HSE06 predicts that O on Cl's site in Cs2NaErCl6 [Fm-3m] (remark: 4f levels left out) has a transition level above valence band (+1/0) of 1.92 eV, a transition level below conduction band (+1/0) of 4.80 eV, a transition level above valence band (0/-1) of 2.49 eV and a transition level below conduction band (0/-1) of 4.23 eV. HSE06 predicts that a chlorine substitutional on oxygen (Cl_O) in Zr2Al2O7 glass (averaged over sites) (remark: this method failed its lab check; a learned potential made the glass; the carrier often lies away from the defect) has a transition level above valence band (+1/0) of 4.31 eV, a transition level below conduction band (+1/0) of 0.96 eV, a transition level above valence band (0/-1) of 4.42 eV, a transition level below conduction band (0/-1) of 0.85 eV, a transition level above valence band (+1/-1) of 4.37 eV and a transition level below conduction band (+1/-1) of 0.90 eV. HSE06 predicts that a nitrogen–vacancy defect pair (N_P–V_In) in indium phosphide (remark: the host may rearrange around N_P–v_In(+5); N_P–v_In(+3) can rearrange into a lower defect; the host may rearrange around N_P–v_In(+3); N_P–v_In can rearrange into a lower defect; at or just beyond a band edge in HSE06) has a transition level above valence band (+5/+3) of 0.01 eV and a transition level below conduction band (+5/+3) of 1.35 eV. PBE0 gives F on O's site next to a vacancy of Si in Si2N2O [Cmc21] (remark: F_O–v_Si(-3) may not be converged) a transition level above valence band (-2/-3) of 4.08 eV. r2SCAN with HSE06 band edges gives copper on the strontium site (Cu_Sr) in rhombohedral Sr2CuO2Br [R-3m] a transition level above valence band (0/-1) of 1.81 eV and a transition level below conduction band (0/-1) of 2.37 eV. DD-RSH-CAM gives an oxygen self-interstitial (O_i) in alpha-PbO2-type titanium dioxide a transition level above valence band (+2/0) of 1.72 eV, a transition level below conduction band (+2/0) of 3.16 eV, a transition level above valence band (0/-2) of 3.22 eV and a transition level below conduction band (0/-2) of 1.66 eV. HSE06 predicts that Zn vacancy in Zn2SnO4 [P4122] (site 4a at 0 0.22 0) has a transition level above valence band (+2/+1) of 0.59 eV, a transition level below conduction band (+2/+1) of 2.72 eV, a transition level above valence band (-1/-2) of 1.23 eV and a transition level below conduction band (-1/-2) of 2.09 eV. r2SCAN+rVV10 with HSE06 band edges predicts that an oxygen substitutional on bismuth (O_Bi) in tetragonal Al2BiSb [I-42d] has a transition level above valence band (+1/-1) of 0.40 eV and a transition level below conduction band (+1/-1) of 0.86 eV. HSE06 predicts that selenium on the phosphorus site (Se_P) in rhombohedral HgGa4P4Se [R3m] (3a (0, 0, 0.05)) has a transition level above valence band (+1/0) of 1.63 eV and a transition level below conduction band (+1/0) of 0.00 eV. r2SCAN+rVV10 with HSE06 band edges predicts that S on Hg's site in MgHg3S4 [P-43m] has a transition level above valence band (0/-1) of 1.25 eV, a transition level below conduction band (0/-1) of 0.12 eV, a transition level above valence band (-1/-2) of 1.31 eV and a transition level below conduction band (-1/-2) of 0.06 eV. HSE06 gives F on O's site next to N on O's site in cubic Sc2O3 [Ia-3] a transition level above valence band (+3/+2) of 1.63 eV, a transition level below conduction band (+3/+2) of 4.07 eV, a transition level above valence band (+2/+1) of 1.68 eV, a transition level below conduction band (+2/+1) of 4.02 eV, a transition level above valence band (+1/0) of 1.95 eV and a transition level below conduction band (+1/0) of 3.74 eV. HSE06 predicts that a nitrogen substitutional on oxygen (N_O) in orthorhombic ordered Mg0.25Cd0.75O [Pmmm] (Wyckoff position 1g (0, 0.5, 0.5)) has a transition level above valence band (+1/0) of 0.26 eV, a transition level below conduction band (+1/0) of 1.03 eV, a transition level above valence band (0/-1) of 0.78 eV and a transition level below conduction band (0/-1) of 0.51 eV. r2SCAN with HSE06 band edges predicts that a niobium substitutional on titanium (Nb_Ti) in orthorhombic Ca2TiO4 [Pnma] has a transition level above valence band (0/-1) of 5.58 eV. r2SCAN with HSE06 band edges predicts that an oxygen-site vacancy (V_O) in tetragonal Mg6CdZnO8 [P4/mmm] (Wyck. 2f, x/a = 0, y/b = 0.5, z/c = 0) (remark: further charges may be stable) has a transition level above valence band (+2/+1) of 0.65 eV, a transition level below conduction band (+2/+1) of 2.31 eV, a transition level above valence band (+1/0) of 0.89 eV and a transition level below conduction band (+1/0) of 2.07 eV. HSE06 predicts that a calcium–calcium defect pair (Ca_Al–Ca_Al) in corundum (alumina) (remark: the host may rearrange around Ca_Al–Ca_Al(+1)) has a transition level above valence band (+1/0) of 0.70 eV and a transition level below conduction band (+1/0) of 7.40 eV. r2SCAN with HSE06 band edges gives Te on Sb's site in PtSiSb [Pbca] a transition level above valence band (+1/0) of 0.38 eV and a transition level below conduction band (+1/0) of 0.01 eV. HSE06 predicts that a vanadium substitutional on tantalum in hexagonal perovskite Ba5Ta4O15 (on the 2c site with fractional coordinates (0, 0, 0.31)) has a transition level above valence band (+3/+2) of 0.65 eV, a transition level below conduction band (+3/+2) of 3.88 eV, a transition level above valence band (+2/0) of 0.98 eV, a transition level below conduction band (+2/0) of 3.55 eV, a transition level above valence band (0/-1) of 3.34 eV and a transition level below conduction band (0/-1) of 1.19 eV. r²SCAN predicts that a nitrogen–vacancy defect pair (N_O–V_Cu) in cubic cuprous oxide [Pn-3m] has a transition level above valence band (0/-1) of 0.12 eV. r2SCAN with HSE06 band edges gives N on O's site in SrZnO2 [Pnma] (site 4c at 0.26 0.25 0.46) a transition level above valence band (+1/0) of 0.87 eV, a transition level below conduction band (+1/0) of 2.98 eV, a transition level above valence band (0/-1) of 2.12 eV and a transition level below conduction band (0/-1) of 1.73 eV. r2SCAN with HSE06 band edges predicts that an aluminum substitutional on zirconium (Al_Zr) in triclinic La4Zr3O12 [P1] (1a (0.72, 0.41, 0.88)) has a transition level above valence band (0/-1) of 1.36 eV and a transition level below conduction band (0/-1) of 4.11 eV. r²SCAN gives a manganese substitutional on silicon (Mn_Si) in HfSiO4 glass (averaged over sites) (remark: the same calculation in HSE06 failed its lab check; a learned potential made the glass) a transition level above valence band (+1/0) of 0.84 eV, a transition level above valence band (0/-1) of 1.78 eV and a transition level above valence band (-1/-2) of 2.99 eV. r2SCAN with HSE06 band edges predicts that a cobalt substitutional on lithium (Co_Li) in ferroelectric lithium niobate [R3c] (remark: further charges may be stable) has a transition level above valence band (+1/0) of 3.86 eV and a transition level below conduction band (+1/0) of 1.17 eV. r2SCAN with HSE06 band edges predicts that C on N's site in Mg3BiN [Pm-3m] has a transition level above valence band (0/-1) of 0.06 eV and a transition level below conduction band (0/-1) of 1.20 eV. HSE06 predicts that P on Al's site in GaAl2P3 [Cc] (site 4a at 0.5 0.08 0.5) has a transition level above valence band (+2/+1) of 1.35 eV, a transition level below conduction band (+2/+1) of 0.94 eV, a transition level above valence band (+1/0) of 1.42 eV and a transition level below conduction band (+1/0) of 0.87 eV. DD-RSH-CAM predicts that a lithium substitutional on zinc (Li_Zn) in orthorhombic Ca2ZnO3 [Cmc21] (remark: further charges may be stable) has a transition level above valence band (+1/-1) of 2.30 eV and a transition level below conduction band (+1/-1) of 3.50 eV. HSE06 gives O vacancy in SnB2O3F2 [P31m] (remark: further charges may be stable) a transition level above valence band (+2/0) of 2.79 eV, a transition level below conduction band (+2/0) of 3.01 eV, a transition level above valence band (0/-2) of 4.65 eV and a transition level below conduction band (0/-2) of 1.15 eV. DD-RSH-CAM gives S vacancy in AgBiP2S6 [P-1] (site 2i at 0.18 0.82 0.08) a transition level above valence band (+2/0) of 0.72 eV, a transition level below conduction band (+2/0) of 1.47 eV, a transition level above valence band (0/-2) of 1.81 eV and a transition level below conduction band (0/-2) of 0.38 eV. HSE06 predicts that N on O's site in wurtzite ZnO [P63mc] (remark: the host may rearrange around N_O(+3)) has a transition level above valence band (+3/0) of 0.49 eV and a transition level below conduction band (+3/0) of 2.04 eV. HSE06 predicts that a chlorine substitutional on oxygen (Cl_O) in trigonal Sr2CaO3 [P-3m1] (2d site at (1/3, 2/3, 0.85)) has a transition level above valence band (+1/0) of 4.84 eV and a transition level below conduction band (+1/0) of 0.03 eV. DD-RSH-CAM gives a titanium substitutional on tantalum (Ti_Ta) in monoclinic SrLaMgTaO6 [Pc] a transition level above valence band (+1/-1) of 2.02 eV, a transition level below conduction band (+1/-1) of 5.16 eV and a transition level above valence band (-1/-2) of 5.40 eV. r2SCAN+rVV10 with HSE06 band edges predicts that a silicon substitutional on nitrogen (Si_N) in triclinic C28H16Cu2FeN12 [P-1] (2i site at (0.12, 0.09, 0.86)) has a transition level above valence band (0/-1) of 1.43 eV and a transition level below conduction band (0/-1) of 1.29 eV. HSE06 predicts that an indium–oxygen defect pair (In_Ga–O_i) in monoclinic gallium oxide (remark: the host may rearrange around In_Ga–O_i(+2)) has a transition level above valence band (+2/+1) of 0.67 eV and a transition level below conduction band (+2/+1) of 3.52 eV.